Ag4 Br1 Cl3 (Pm3̄m) by HSE => unit cell volume 181.9 Å³, number of formula units Z 1